{"compound": "Cs2H2FCl3", "space_group": "Fmm2", "method": "hybrid DFT (HSE06)", "calculated band gap [eV]": 6.15}